Computed values

crystal  symmetry  method  result
Eu1 Mn1 O6 Te1  No. 149  r²SCAN+U  energy above hull (E_hull) 0.0 meV atom⁻¹; DOS at the Fermi level 0.35 per eV per atom; unrenormalised electronic heat capacity coefficient 7.29 mJ/(mol K²); calculated density 6.10 g cm⁻³; formation enthalpy with spin-orbit coupling -2.101 eV per atom
niobium beryllium boride (Nb₂BeB)  No. 38  DFT-r2SCAN  energy above hull (E_hull) 0.0 meV atom⁻¹; cohesion energy 6.28 eV per atom; DOS at the Fermi level 0.41 per eV per atom; unrenormalised electronic heat capacity coefficient 3.84 mJ/(mol K²); calculated density 6.98 g cm⁻³
cesium sodium arsenide (CsNaAs₃)  No. 69  r²SCAN+rVV10  energy above hull (E_hull) 67 meV atom⁻¹; cohesion energy 2.67 eV per atom; DOS at the Fermi level 0.09 per eV per atom; unrenormalised electronic heat capacity coefficient 1.10 mJ/(mol K²); calculated density 4.03 g cm⁻³
SrAg5Ge2  Immm  DFT-r2SCAN  energy above hull (E_hull) 94 meV atom⁻¹; cohesion energy 3.12 eV per atom; DOS at the Fermi level 0.31 per eV per atom; unrenormalised electronic heat capacity coefficient 5.84 mJ/(mol K²); calculated density 7.78 g cm⁻³
As1 C2 Hf3  No. 194  DFT-r2SCAN  energy above hull (E_hull) 0.0 meV atom⁻¹; cohesion energy 7.31 eV per atom; DOS at the Fermi level 0.29 per eV per atom; unrenormalised electronic heat capacity coefficient 4.02 mJ/(mol K²); calculated density 11.98 g cm⁻³; formation enthalpy with spin-orbit coupling -1.114 eV per atom
SrCuSn₃ intermetallic  No. 107  DFT-r2SCAN  energy above hull (E_hull) 36 meV atom⁻¹; cohesion energy 3.43 eV per atom; DOS at the Fermi level 0.26 per eV per atom; unrenormalised electronic heat capacity coefficient 3.05 mJ/(mol K²); calculated density 6.50 g cm⁻³; formation enthalpy with spin-orbit coupling -0.337 eV per atom
Sr₃Cu₈Sn₄ intermetallic  No. 186  DFT-r2SCAN  energy above hull (E_hull) 54 meV atom⁻¹; cohesion energy 3.59 eV per atom; DOS at the Fermi level 0.36 per eV per atom; unrenormalised electronic heat capacity coefficient 12.8 mJ/(mol K²); calculated density 7.03 g cm⁻³; formation enthalpy with spin-orbit coupling -0.283 eV per atom
ThTl  Pbcm  DFT-r2SCAN  energy above hull (E_hull) 0.0 meV atom⁻¹; cohesion energy 4.27 eV per atom; DOS at the Fermi level 0.83 per eV per atom; unrenormalised electronic heat capacity coefficient 3.90 mJ/(mol K²); calculated density 12.12 g cm⁻³; formation enthalpy with spin-orbit coupling -0.319 eV per atom
Sr₂AuIn₃ intermetallic  No. 8  DFT-r2SCAN  energy above hull (E_hull) 20 meV atom⁻¹; cohesion energy 3.03 eV per atom; DOS at the Fermi level 0.49 per eV per atom; unrenormalised electronic heat capacity coefficient 6.84 mJ/(mol K²); calculated density 7.05 g cm⁻³; formation enthalpy with spin-orbit coupling -0.672 eV per atom
Pd2AuSn  Fm-3m  DFT-r2SCAN  energy above hull (E_hull) 31 meV atom⁻¹; cohesion energy 4.09 eV per atom; DOS at the Fermi level 0.36 per eV per atom; unrenormalised electronic heat capacity coefficient 3.44 mJ/(mol K²); calculated density 13.04 g cm⁻³; formation enthalpy with spin-orbit coupling -0.360 eV per atom
lanthanum silicide (LaSi₅)  No. 12  DFT-r2SCAN  energy above hull (E_hull) 187 meV atom⁻¹; cohesion energy 4.71 eV per atom; DOS at the Fermi level 0.10 per eV per atom; unrenormalised electronic heat capacity coefficient 1.38 mJ/(mol K²); calculated density 3.69 g cm⁻³
Sr₂Rh₅Bi₄ intermetallic  No. 69  DFT-r2SCAN  energy above hull (E_hull) 112 meV atom⁻¹; cohesion energy 3.96 eV per atom; DOS at the Fermi level 0.51 per eV per atom; unrenormalised electronic heat capacity coefficient 13.3 mJ/(mol K²); calculated density 9.66 g cm⁻³; formation enthalpy with spin-orbit coupling -0.286 eV per atom
YHf₃Ir₂ intermetallic  No. 26  DFT-r2SCAN  energy above hull (E_hull) 22 meV atom⁻¹; cohesion energy 7.05 eV per atom; DOS at the Fermi level 0.80 per eV per atom; unrenormalised electronic heat capacity coefficient 11.34 mJ/(mol K²); calculated density 13.36 g cm⁻³; formation enthalpy with spin-orbit coupling -0.819 eV per atom
Ag6 F3 S2  No. 2  DFT-r2SCAN  energy above hull (E_hull) 44 meV atom⁻¹; cohesion energy 3.01 eV per atom; DOS at the Fermi level 0.35 per eV per atom; unrenormalised electronic heat capacity coefficient 9.0 mJ/(mol K²); calculated density 6.74 g cm⁻³
strontium tin ruthenium oxide (Sr₂SnRuO₆)  No. 225  DFT-r2SCAN  energy above hull (E_hull) 76 meV atom⁻¹; cohesion energy 5.21 eV per atom; DOS at the Fermi level 0.06 per eV per atom; unrenormalised electronic heat capacity coefficient 1.5 mJ/(mol K²); calculated density 6.34 g cm⁻³; formation enthalpy with spin-orbit coupling -2.189 eV per atom
Mg2 Pd1 Pt2 Sc2 Zn1  No. 115  DFT-r2SCAN  energy above hull (E_hull) 35 meV atom⁻¹; cohesion energy 4.43 eV per atom; DOS at the Fermi level 0.49 per eV per atom; unrenormalised electronic heat capacity coefficient 9.28 mJ/(mol K²); calculated density 8.64 g cm⁻³; formation enthalpy with spin-orbit coupling -0.867 eV per atom